| Compound | Symmetry | Method | Result |
|---|---|---|---|
| Ba2PtAu3In4 | P-4m2 | DFT-r2SCAN | PDOS(E$_F$) of barium 5d orbitals per eV per atom of Ba 0.59; PDOS(E$_F$) of platinum 5d orbitals per eV per atom of Pt 0.24; PDOS(E$_F$) of gold 5d orbitals per eV per atom of Au 0.089; PDOS(E$_F$) of indium 5s orbitals per eV per atom of In 0.065; PDOS(E$_F$) of indium 5p orbitals per eV per atom of In 0.66 |
| Mn4AuGaN2 | P-6m2 | DFT-r2SCAN | PDOS(E$_F$) of manganese 3d orbitals per eV per atom of Mn 0.47; PDOS(E$_F$) of gold 5d orbitals per eV per atom of Au 0.11; PDOS(E$_F$) of gallium 4s orbitals per eV per atom of Ga 0.11; PDOS(E$_F$) of gallium 4p orbitals per eV per atom of Ga 0.38; PDOS(E$_F$) of nitrogen 2p orbitals per eV per atom of N 0.23 |
| Co$_3$CaP$_2$ | C2/m | DFT-r2SCAN | PDOS(E$_F$) of calcium 3d orbitals per eV per atom of Ca 0.18; PDOS(E$_F$) of cobalt 3d orbitals per eV per atom of Co 0.43; PDOS(E$_F$) of phosphorus 3p orbitals per eV per atom of P 0.17 |
| Nb$_4$Ta$_2$Ba$_7$O$_{21}$ | R$\bar{3}$m | DFT-r2SCAN | PDOS(E$_F$) of barium 5d orbitals per eV per atom of Ba 0.020; PDOS(E$_F$) of tantalum 5d orbitals per eV per atom of Ta 0.28; PDOS(E$_F$) of niobium 4d orbitals per eV per atom of Nb 0.82; PDOS(E$_F$) of oxygen 2p orbitals per eV per atom of O 0.028 |
| Ga$_6$TiSc | P4/mmm | DFT-r2SCAN | PDOS(E$_F$) of scandium 3d orbitals per eV per atom of Sc 0.38; PDOS(E$_F$) of titanium 3d orbitals per eV per atom of Ti 0.57; PDOS(E$_F$) of gallium 4s orbitals per eV per atom of Ga 0.098; PDOS(E$_F$) of gallium 4p orbitals per eV per atom of Ga 0.15 |
| CoNb$_2$B$_2$ | Immm | DFT-r2SCAN | PDOS(E$_F$) of niobium 4d orbitals per eV per atom of Nb 0.49; PDOS(E$_F$) of cobalt 3d orbitals per eV per atom of Co 0.90; PDOS(E$_F$) of boron 2p orbitals per eV per atom of B 0.11 |
| Cu$_3$SF$_2$ | Imm2 | DFT-r2SCAN | PDOS(E$_F$) of copper 3d orbitals per eV per atom of Cu 0.38; PDOS(E$_F$) of sulfur 3p orbitals per eV per atom of S 0.50; PDOS(E$_F$) of fluorine 2p orbitals per eV per atom of F 0.086 |
| ScTeSe$_4$ | C2/m | r²SCAN+rVV10 | PDOS(E$_F$) of scandium 3d orbitals per eV per atom of Sc 0.21; PDOS(E$_F$) of tellurium 5s orbitals per eV per atom of Te 0.27; PDOS(E$_F$) of tellurium 5p orbitals per eV per atom of Te 0.047; PDOS(E$_F$) of selenium 4p orbitals per eV per atom of Se 0.53 |
| β-YbLaS$_3$ | - | DFT-r2SCAN | PDOS(E$_F$) of lanthanum 5d orbitals per eV per atom of La 0.007; PDOS(E$_F$) of lanthanum 4f orbitals per eV per atom of La 0.005; PDOS(E$_F$) of ytterbium 5d orbitals per eV per atom of Yb 0.006; PDOS(E$_F$) of ytterbium 4f orbitals per eV per atom of Yb 0.59; PDOS(E$_F$) of sulfur 3p orbitals per eV per atom of S 0.054 |
| Ga$_4$InCu$_3$Ca$_2$ | P$\bar{4}$m2 | DFT-r2SCAN | PDOS(E$_F$) of calcium 3d orbitals per eV per atom of Ca 0.37; PDOS(E$_F$) of copper 3d orbitals per eV per atom of Cu 0.11; PDOS(E$_F$) of indium 5s orbitals per eV per atom of In 0.027; PDOS(E$_F$) of indium 5p orbitals per eV per atom of In 0.27; PDOS(E$_F$) of gallium 4s orbitals per eV per atom of Ga 0.049; PDOS(E$_F$) of gallium 4p orbitals per eV per atom of Ga 0.47 |
| Ag$_3$CuCa$_4$ | Pmm2 | DFT-r2SCAN | PDOS(E$_F$) of calcium 3d orbitals per eV per atom of Ca 0.55; PDOS(E$_F$) of copper 3d orbitals per eV per atom of Cu 0.054; PDOS(E$_F$) of silver 4d orbitals per eV per atom of Ag 0.030 |
| In12Ga7Sn | R-3 | DFT-r2SCAN | PDOS(E$_F$) of indium 5s orbitals per eV per atom of In 0.13; PDOS(E$_F$) of indium 5p orbitals per eV per atom of In 0.28; PDOS(E$_F$) of gallium 4s orbitals per eV per atom of Ga 0.099; PDOS(E$_F$) of gallium 4p orbitals per eV per atom of Ga 0.36; PDOS(E$_F$) of tin 5s orbitals per eV per atom of Sn 0.085; PDOS(E$_F$) of tin 5p orbitals per eV per atom of Sn 0.27 |
| Pt$_4$RuNi$_5$ | P4/mmm | DFT-r2SCAN | PDOS(E$_F$) of nickel 3d orbitals per eV per atom of Ni 1.07; PDOS(E$_F$) of ruthenium 4d orbitals per eV per atom of Ru 1.18; PDOS(E$_F$) of platinum 5d orbitals per eV per atom of Pt 0.53 |
| In$_6$La$_2$Sr | P6/mmm | DFT-r2SCAN | PDOS(E$_F$) of strontium 4d orbitals per eV per atom of Sr 0.59; PDOS(E$_F$) of lanthanum 5d orbitals per eV per atom of La 0.87; PDOS(E$_F$) of lanthanum 4f orbitals per eV per atom of La 0.11; PDOS(E$_F$) of indium 5s orbitals per eV per atom of In 0.041; PDOS(E$_F$) of indium 5p orbitals per eV per atom of In 0.30 |
| Sc4IrPd2Ag | R-3m | DFT-r2SCAN | PDOS(E$_F$) of scandium 3d orbitals per eV per atom of Sc 0.54; PDOS(E$_F$) of iridium 5d orbitals per eV per atom of Ir 0.22; PDOS(E$_F$) of palladium 4d orbitals per eV per atom of Pd 0.20; PDOS(E$_F$) of silver 4d orbitals per eV per atom of Ag 0.053 |
| Pt$_2$MgBa$_3$O$_9$ | P$\bar{3}$m1 | DFT-r2SCAN | PDOS(E$_F$) of barium 5d orbitals per eV per atom of Ba 0.094; PDOS(E$_F$) of platinum 5d orbitals per eV per atom of Pt 1.18; PDOS(E$_F$) of oxygen 2p orbitals per eV per atom of O 0.43 |